Calculated properties

BrCa2Sb [I4_1/amd, tetragonal] (ion: Ca, by: vacancy) was studied in the learned potential PET-MAD (on structures that it relaxed and DFT didn't), where its MLIP energy barrier for calcium migration via the vacancy mechanism equals 1.03 eV and its Em(V_Ca) for 3D percolation (MLIP) equals 1.35 eV.